Task: estimate the r2SCAN result for CaAl2C2 (P-3m1).
Answer: unit cell volume (Z = 1) 64.88 Å³

Q: What does r2SCAN+rVV10 give for KNpBr6 (C2/m)?
A: The volume of the conventional unit cell (16 atoms) is 575.2 Å³ and the volume per atom is 35.95 Å³.